HSE06 gives MgZn4S3Se2 (R3m) a unit cell volume (hexagonal axes) of 653.0 Å³ and a number of atoms in the cell of 30.

HSE06 predicts that Ti3In (P4/mmm) has a unit cell volume (Z = 1) of 72.16 Å³ and a volume per atom of 18.04 Å³.